{"compound": "MoOsB2", "space_group": "P-6m2", "method": "r2SCAN", "conventional cell volume [Å³]": 43.08, "number of formula units Z": 1}
{"compound": "antiperovskite Ca3BiN", "space_group": "Pm-3m", "method": "r2SCAN", "volume of the unit cell (Z = 1) [Å³]": 116.6}